Simulation summary

We ran r²SCAN on SrPd2Zn3 in Cmcm, No. 63 and found that its reflectance (450 nm) is 56 %, its reflectance (550 nm) is 61 %, its reflectance (633 nm) is 63 % and its reflectance (650 nm) is 64 %. When TaNbW4Mo2 in P-4m2, No. 115 is calculated with r²SCAN, the reflectance (450 nm) is 53 %, the reflectance (550 nm) is 53 %, the reflectance (633 nm) is 58 % and the reflectance (650 nm) is 60 %. We ran r²SCAN on La2MgIr3Ge4 in P-4m2 and found that its reflectance (450 nm) is 39 %, its reflectance (550 nm) is 44 %, its reflectance (633 nm) is 48 % and its reflectance (650 nm) is 51 %. When Sr2MgIr4Ge3 in P-4m2, No. 115 is calculated with r²SCAN, the reflectance (450 nm) is 52 %, the reflectance (550 nm) is 51 %, the reflectance (633 nm) is 51 % and the reflectance (650 nm) is 51 %. When Ba2NiIr in R3m, No. 160 is calculated with r2SCAN+rVV10, the reflectance (450 nm) is 44 %, the reflectance (550 nm) is 41 %, the reflectance (633 nm) is 45 % and the reflectance (650 nm) is 45 %. We ran r²SCAN on La2NiCu3 in Pmm2, No. 25 and found that its reflectance (450 nm) is 51 %, its reflectance (550 nm) is 55 %, its reflectance (633 nm) is 59 % and its reflectance (650 nm) is 60 %. When La3Ni2PdSn3 in P-62m is calculated with r²SCAN, the reflectance (450 nm) is 53 %, the reflectance (550 nm) is 53 %, the reflectance (633 nm) is 53 % and the reflectance (650 nm) is 54 %. We ran r²SCAN on Mg2Au2Sb in P4/mbm, No. 127 and found that its reflectance (450 nm) is 75 %, its reflectance (550 nm) is 75 %, its reflectance (633 nm) is 76 % and its reflectance (650 nm) is 75 %. When Ti2Ni3Al in Cmmm, No. 65 is calculated with r²SCAN, the reflectance (450 nm) is 49 %, the reflectance (550 nm) is 46 %, the reflectance (633 nm) is 40 % and the reflectance (650 nm) is 39 %. We ran r²SCAN on MgHf3Pd4 in P4/mmm and found that its reflectance (450 nm) is 31 %, its reflectance (550 nm) is 38 %, its reflectance (633 nm) is 51 % and its reflectance (650 nm) is 55 %. We ran r²SCAN on ZrVMn4 in R3m and found that its reflectance (450 nm) is 53 %, its reflectance (550 nm) is 56 %, its reflectance (633 nm) is 58 % and its reflectance (650 nm) is 57 %. We ran r²SCAN on FeRu in P4/mmm and found that its reflectance (450 nm) is 63 %, its reflectance (550 nm) is 63 %, its reflectance (633 nm) is 64 % and its reflectance (650 nm) is 64 %. When Ce2Sb in I4/mmm, No. 139 is calculated with r2SCAN+rVV10, the reflectance (450 nm) is 40 %, the reflectance (550 nm) is 42 %, the reflectance (633 nm) is 43 % and the reflectance (650 nm) is 44 %. We ran r²SCAN on CuSe in F-43m, No. 216 and found that its reflectance (450 nm) is 29 %, its reflectance (550 nm) is 81 %, its reflectance (633 nm) is 85 % and its reflectance (650 nm) is 86 %. When La2Cu4Al5 in Fmmm, No. 69 is calculated with r²SCAN, the reflectance (450 nm) is 57 %, the reflectance (550 nm) is 59 %, the reflectance (633 nm) is 59 % and the reflectance (650 nm) is 59 %. We ran r²SCAN on Ca2Rh3Bi in R-3m, No. 166 and found that its reflectance (450 nm) is 48 %, its reflectance (550 nm) is 58 %, its reflectance (633 nm) is 66 % and its reflectance (650 nm) is 67 %. We ran r²SCAN on Sr3Ni4Cu4 in I-43m, No. 217 and found that its reflectance (450 nm) is 55 %, its reflectance (550 nm) is 53 %, its reflectance (633 nm) is 57 % and its reflectance (650 nm) is 57 %. When Sr2MgPt2Al in Ibam, No. 72 is calculated with r²SCAN, the reflectance (450 nm) is 48 %, the reflectance (550 nm) is 64 %, the reflectance (633 nm) is 68 % and the reflectance (650 nm) is 67 %. When Nb4AuGaC2 in P-6m2, No. 187 is calculated with r²SCAN, the reflectance (450 nm) is 53 %, the reflectance (550 nm) is 47 %, the reflectance (633 nm) is 55 % and the reflectance (650 nm) is 55 %. We ran r²SCAN on NdPdSb2 in P4/nmm and found that its reflectance (450 nm) is 46 %, its reflectance (550 nm) is 42 %, its reflectance (633 nm) is 53 % and its reflectance (650 nm) is 56 %. We ran r2SCAN+rVV10 on La5SbSe4 in Immm, No. 71 and found that its reflectance (450 nm) is 20 %, its reflectance (550 nm) is 23 %, its reflectance (633 nm) is 18 % and its reflectance (650 nm) is 17 %. We ran r²SCAN on LaYNiCu in Amm2 and found that its reflectance (450 nm) is 52 %, its reflectance (550 nm) is 56 %, its reflectance (633 nm) is 56 % and its reflectance (650 nm) is 56 %. We ran r²SCAN on MgNiIrZn in F-43m and found that its reflectance (450 nm) is 57 %, its reflectance (550 nm) is 59 %, its reflectance (633 nm) is 62 % and its reflectance (650 nm) is 63 %. We ran r²SCAN on Cu2Ag7 in I4/mmm and found that its reflectance (450 nm) is 62 %, its reflectance (550 nm) is 86 %, its reflectance (633 nm) is 95 % and its reflectance (650 nm) is 96 %.